| crystal | space group | system | method | remark | result | experiment |
|---|---|---|---|---|---|---|
| ordered LiTa0.5Nb0.5O3 | #146 | W_Ta defect | DD-RSH-CAM | - | trap level Et − Ev (1+/0) 4.61 eV; trap depth Ec − Et (1+/0) 1.70 eV | - |
| Cu2SiTe3 | #9 | Si_Te defect, site 4a at 0.38 0.08 0.13 | HSE06 hybrid DFT | further charges may be stable | trap level Et − Ev (0/1−) 0.03 eV; trap depth Ec − Et (0/1−) 0.84 eV; trap level Et − Ev (1−/2−) 0.11 eV; trap depth Ec − Et (1−/2−) 0.76 eV | - |
| cubic antiperovskite Ca3BiN | - | V_Ca defect | HSE06 hybrid DFT | - | trap level Et − Ev (0/1−) 0.00 eV; trap depth Ec − Et (0/1−) 1.05 eV; trap level Et − Ev (1−/2−) 0.03 eV; trap depth Ec − Et (1−/2−) 1.03 eV | - |
| 2H-WSe2 | - | Na_i defect | r2SCAN+rVV10 with HSE06 band edges | - | trap level Et − Ev (1+/0) 1.45 eV; trap depth Ec − Et (1+/0) 0.06 eV | - |
| Ca6HfO8 | #225 | Hf_i defect | DD-RSH-CAM | further charges may be stable | trap level Et − Ev (4+/3+) 5.31 eV; trap depth Ec − Et (4+/3+) 2.46 eV; trap level Et − Ev (1+/0) 6.02 eV; trap depth Ec − Et (1+/0) 1.75 eV | - |
| chalcopyrite MgSiAs2 | - | P_Si defect | HSE06 hybrid DFT | further charges may be stable | trap level Et − Ev (1+/1−) 1.52 eV; trap depth Ec − Et (1+/1−) 0.29 eV | - |
| 2H-WS2 | - | Y_W defect | r2SCAN+rVV10 with HSE06 band edges | further charges may be stable | trap level Et − Ev (0/1−) 0.13 eV; trap depth Ec − Et (0/1−) 1.45 eV | - |
| baddeleyite (ZrO2) | - | nearest-neighbor Hf_Zr–Ga_Zr pair | r2SCAN meta-GGA | - | trap level Et − Ev (0/1−) 0.14 eV | - |
| Zn3BeS4 | I-42m | S vacancy | HSE06 hybrid DFT | - | trap level Et − Ev (2+/0) 1.57 eV; trap depth Ec − Et (2+/0) 2.43 eV; trap level Et − Ev (0/2−) 3.47 eV; trap depth Ec − Et (0/2−) 0.53 eV | - |
| Hf2(CN2)N2 | #164 | N_i defect | HSE06 hybrid DFT | further charges may be stable | trap level Et − Ev (3+/1+) 0.71 eV; trap depth Ec − Et (3+/1+) 2.83 eV; trap level Et − Ev (1+/1−) 1.19 eV; trap depth Ec − Et (1+/1−) 2.36 eV; trap level Et − Ev (1−/2−) 2.33 eV; trap depth Ec − Et (1−/2−) 1.21 eV | - |
| Mg3Te2Se | #9 | Se_Te defect, site 4a at 0.39 0.25 0.64 | r2SCAN+rVV10 with HSE06 band edges | - | trap level Et − Ev (1+/0) 0.13 eV; trap depth Ec − Et (1+/0) 3.07 eV | - |
| SrGa2As2 | #10 | C_As defect, site 2n at 0.24 0.5 0.02 | r2SCAN with HSE06 band edges | - | trap level Et − Ev (0/1−) 0.01 eV; trap depth Ec − Et (0/1−) 0.81 eV | - |
| ZnO | #216 | Li_Zn defect | DD-RSH-CAM | further charges may be stable | trap level Et − Ev (0/1−) 1.27 eV; trap depth Ec − Et (0/1−) 2.46 eV | ZnO (P63mc): defect level above the valence band = 800 meV, or 0.8 eV (for Li, deep acceptor, Li on Zn site), defect level above the valence band = 0.86 eV (for Li, acceptor, substitutional on Zn site, from modelling bulk hole conduction above 400 K, temperature-dependent resistivity) |
| BaSe3 | P-421m | Sb on Se's site, site 2c at 0 0.5 0.17 | r2SCAN+rVV10 with HSE06 band edges | - | trap level Et − Ev (1+/0) 0.51 eV; trap depth Ec − Et (1+/0) 1.40 eV; trap level Et − Ev (0/1−) 0.89 eV; trap depth Ec − Et (0/1−) 1.02 eV | - |
| amorphous Sc2O3 | - | interstitial F, mean over sites | r2SCAN meta-GGA | the same calculation in HSE06 failed its lab check; a learned potential made the glass | trap level Et − Ev (0/1−) 0.29 eV | - |
| ordered Hf0.5Zr0.5O2 | #7 | nearest-neighbor Ta_Hf–Sr_Hf pair, an ordered alloy | r2SCAN meta-GGA | some electrons of Sr_Hf–Ta_Hf(-5) may be the host's own; Sr_Hf–Ta_Hf(-5) may not be converged | trap level Et − Ev (3−/5−) 4.59 eV | - |
| amorphous aluminum-silicon-oxygen (25 at.% Al, 12.5 at.% Si and 62.5 at.% O) | - | O_i defect, mean over sites | r2SCAN meta-GGA | the same calculation in HSE06 failed its lab check; a learned potential made the glass | trap level Et − Ev (1+/0) 0.16 eV; trap level Et − Ev (0/1−) 1.39 eV; trap level Et − Ev (1−/2−) 1.21 eV; trap level Et − Ev (0/2−) 1.30 eV | - |
| LaGaTe2 | #11 | N_Te defect, site 2e at 0.7 0.25 0.42 | r2SCAN+rVV10 with HSE06 band edges | - | trap level Et − Ev (0/1−) 0.01 eV; trap depth Ec − Et (0/1−) 1.52 eV | - |
| alpha-GaN | - | nearest-neighbor F_i–F_i pair | r2SCAN meta-GGA | the host may rearrange around F_i–F_i(+2); a lower state of F_i–F_i(+2) may be missing; the host may rearrange around F_i–F_i(+1) | trap level Et − Ev (2+/1+) -0.04 eV | - |
| Na2SiO2(OH)2·4H2O | P-1 | O vacancy | DD-RSH-CAM | further charges may be stable | trap level Et − Ev (2+/0) 4.69 eV; trap depth Ec − Et (2+/0) 5.08 eV | - |
| olivine-type Ca2GeO4 | - | H_i defect | HSE06 hybrid DFT | - | trap level Et − Ev (1+/1−) 4.14 eV; trap depth Ec − Et (1+/1−) 1.34 eV | - |
| Ca4Si2O7F2 | #14 | Cl_O defect, site 4e at 0.3 0.54 0.84 | r2SCAN with HSE06 band edges | - | trap level Et − Ev (1+/1−) 5.14 eV; trap depth Ec − Et (1+/1−) 1.31 eV | - |
| CdIn4As4S | R3m | O on As's site, site 3a at 0 0 0.95 | HSE06 hybrid DFT | - | trap level Et − Ev (1+/0) 0.47 eV; trap depth Ec − Et (1+/0) 0.00 eV | - |
| BaAg2PdF6 | C2/m | interstitial F | r2SCAN with HSE06 band edges | further charges may be stable | trap level Et − Ev (0/1−) 1.33 eV; trap depth Ec − Et (0/1−) 1.96 eV | - |